Task: estimate the SevenNet-l3i5 (machine-learned potential) result for TiOsIn2 (space group F-43m, #216).
Answer: unit cell volume 296.7 Å³, number of atoms in the cell 16 and volume per atom 18.54 Å³

Q: What does DFT-r2SCAN give for VPdBe (space group Pnma, #62)?
A: The unit cell volume (12 atoms) is 146.0 Å³ and the volume per atom is 12.17 Å³.

Task: estimate the DFT-PBEsol result for rhodium (Rh).
Answer: unit cell volume (4 atoms) 53.97 Å³

Task: estimate the DFT-PBEsol result for CuAgNi2Al2 (space group Amm2, #38).
Answer: unit cell volume 151.8 Å³, number of formula units Z 2 and volume per atom 12.65 Å³

Q: What does GFN1-xTB (tight binding) give for bct carbon (space group I4/mmm, #139)?
A: The unit cell volume is 46.86 Å³, the number of atoms in the cell is 8 and the volume per atom is 5.858 Å³.

Task: estimate the DFT (LDA) result for WHf2S5Te (space group P3m1).
Answer: unit cell volume (Z = 1) 179.3 Å³

Q: What does DFT (LDA) give for Bi2Se3 (space group R-3c)?
A: The unit cell volume (hexagonal axes, 30 atoms) is 906.0 Å³.

Task: estimate the MS2 result for TaSiC2 (space group Pmm2, #25).
Answer: unit cell volume 45.67 Å³ and number of formula units Z 1

Task: estimate the r²SCAN+rVV10 result for Pd2I5Br (space group P-1, #2).
Answer: unit cell volume 493.1 Å³ and number of formula units Z 2

Q: What does PET-OMat-S (machine-learned potential) give for SiTe2 (space group Fdd2)?
A: The unit cell volume is 2939 Å³ and the number of formula units Z is 24.

Q: What does r²SCAN+rVV10 give for ThSnSb3 (space group P4/nmm, #129)?
A: The unit cell volume is 292.8 Å³ and the number of formula units Z is 2.

Task: estimate the PET-OMAD-S (machine-learned potential) result for In2AlGaS6 (space group P1, #1).
Answer: unit cell volume 237.7 Å³, number of formula units Z 1 and volume per atom 23.77 Å³

Task: estimate the PET-OMAD-S (machine-learned potential) result for IrRh6In (space group P4/mmm).
Answer: unit cell volume 113.6 Å³ and number of atoms in the cell 8

Q: What does r²SCAN+rVV10 give for Hf2Ge (space group P63/mmc)?
A: The unit cell volume (6 atoms) is 111.8 Å³.

Task: estimate the SCAN result for WSiC2 (space group P6_3mc, #186).
Answer: unit cell volume 92.33 Å³, number of formula units Z 2 and volume per atom 11.54 Å³

Q: What does DFT-PBE give for ZnHfF6 (space group P-31c, #163)?
A: The unit cell volume (Z = 2) is 233.8 Å³ and the volume per atom is 14.61 Å³.

Q: What does DFT-r2SCAN give for Nb4Co4Si3Ge (space group P-43m)?
A: The unit cell volume (12 atoms) is 177.0 Å³.

Q: What does r²SCAN+rVV10 give for CdSiN2 (space group Pna2_1, #33)?
A: The unit cell volume is 188.3 Å³, the number of atoms in the cell is 16 and the volume per atom is 11.77 Å³.

Q: What does PET-OMAD-S (machine-learned potential) give for Cs2LiRhBr6 (space group P-3m1)?
A: The unit cell volume is 304.8 Å³ and the number of formula units Z is 1.

Q: What does DFT-r2SCAN give for CuPdSn8 (space group C222)?
A: The unit cell volume (20 atoms) is 481.1 Å³.

Q: What does DFT-PBEsol give for ScZrGa4 (space group F-43m, #216)?
A: The unit cell volume is 402.0 Å³, the number of formula units Z is 4 and the volume per atom is 16.75 Å³.

Task: estimate the HSEsol result for KUS3 (space group Pnma, #62).
Answer: unit cell volume 523.8 Å³ and number of atoms in the cell 20

Task: estimate the DFT-HSE06 result for yttrium fluoroselenide (YSeF) (space group P4/nmm, #129).
Answer: unit cell volume (6 atoms) 105.8 Å³

Task: estimate the DFT-r2SCAN result for Sc3BP4 (space group R3m).
Answer: unit cell volume (hexagonal axes, Z = 3) 528.3 Å³

Task: estimate the DFT-r2SCAN result for Hf2Zr6Pd3Ag (space group P4/mmm, #123).
Answer: unit cell volume 241.9 Å³ and number of formula units Z 1

Task: estimate the PET-MAD-S 1.6 (machine-learned potential) result for Cu3AsSe4 (space group Pmm2, #25).
Answer: unit cell volume 173.2 Å³ and number of atoms in the cell 8

Q: What does DFT-PBEsol give for GaB2NAs2 (space group P3m1, #156)?
A: The unit cell volume is 78.33 Å³ and the number of formula units Z is 1.

Q: What does r²SCAN+D4 give for Hg2AsOF5 (space group Pm, #6)?
A: The unit cell volume (9 atoms) is 154.3 Å³ and the volume per atom is 17.15 Å³.

Q: What does DFT-r2SCAN give for CaAu (space group Cmcm, #63)?
A: The unit cell volume (Z = 4) is 201.0 Å³.

Q: What does DFT-r2SCAN give for Ti15VO24 (space group P1, #1)?
A: The unit cell volume is 412.0 Å³ and the number of formula units Z is 1.

Task: estimate the SCAN result for CsTlK2S2 (space group Pmn21).
Answer: unit cell volume 387.5 Å³, number of atoms in the cell 12 and volume per atom 32.29 Å³

Task: estimate the r²SCANh result for WSiO5 (space group C2/c).
Answer: unit cell volume (Z = 4) 349.7 Å³